Calculations on La3MgCl3 (space group Pm-3m, #221) with r²SCAN+rVV10 yield a net magnetic moment μ of 0.00 μB per atom.
Calculations on PrRu2P2 (space group I4/mmm, #139) with DFT-LDA (remark: 4f moments left out) yield a net magnetic moment μ of 0.00 μB per atom.
With DFT (r2SCAN), we obtain for Au4Tl3 (space group R-3m, #166) a net magnetic moment μ of 0.00 μB per atom.
Calculations on LiRh6SiB3 (space group P-6m2, #187) with DFT (r2SCAN) yield a net magnetic moment μ of 0.00 μB per atom.
Calculations on Na2SnAs2 (space group Cmc2_1, #36) with r²SCAN+rVV10 yield a net magnetic moment μ of 0.00 μB per atom.
With DFT (r2SCAN), we obtain for Cs2LiRhI6 (space group Fm-3m, #225) a net magnetic moment μ of 0.00 μB per atom.
With DFT (PBE), we obtain for Ta5As4 (space group I4/m, #87) a net magnetic moment μ of 0.00 μB per atom.
Calculations on Li2ZnTiO4 (space group P2/m, #10) with hybrid DFT (HSE06) yield a net magnetic moment μ of 0.00 μB per atom.
With r²SCAN+U+rVV10, we obtain for FeTiF8 (space group Cmmm, #65) a net magnetic moment μ of 0.00 μB per atom.
With DFT (r2SCAN), we obtain for UTa2C2 (space group P-3m1) a net magnetic moment μ of 0.08 μB per atom.
Calculations on Sc2WO6 (space group P2_12_12, #18) with DFT (r2SCAN) yield a net magnetic moment μ of 0.00 μB per atom.
Calculations on Ta2Os (space group I4/mmm) with DFT (PBE) yield a net magnetic moment μ of 0.00 μB per atom.
With r²SCAN+rVV10, we obtain for Na3PaSe4 (space group P2/c, #13) a net magnetic moment μ of 0.00 μB per atom.
With r²SCAN+rVV10, we obtain for Rb2NaBiBr6 (space group Fm-3m, #225) a net magnetic moment μ of 0.00 μB per atom.
With hybrid DFT (HSE06), we obtain for Li2AgBi (space group F-43m) a net magnetic moment μ of 0.00 μB per atom.
With DFT (PBE), we obtain for GdCoSi2 (space group Cmcm, #63) a net magnetic moment μ of 0.00 μB per atom.